First-principles data

Crystal & Space group & System & Theory & Result \\
\hline
rhombohedral CdMg3SeTe3 & #160 & under 2 GPa & r²SCAN+D3(BJ) & lowest optical phonon at the zone centre (negative if imaginary) 25.73 cm⁻¹; mean electronic relative permittivity 5.336; long-wavelength refractive index (mean over directions) 2.310 \\
KPb2OsO6 & P21/c & - & DFT (r2SCAN) & plasma frequency 1.22 eV; rms Fermi velocity 2.28 ×10⁵ m/s; resistivity times mean free path 80.1 ×10⁻¹⁶ Ω m²; lowest plasma frequency 1.05 eV; highest plasma frequency 1.48 eV; resistivity times mean free path along best axis 55.9 ×10⁻¹⁶ Ω m² \\